Sr2ScGaO5 in Ima2, no. 46, lithium substitutional on strontium (Li_{Sr}) by r2SCAN with HSE06 band edges (remark: further charges may be stable) → emission bandwidth at 300 K for electron capture by a center of charge 0 0.67 eV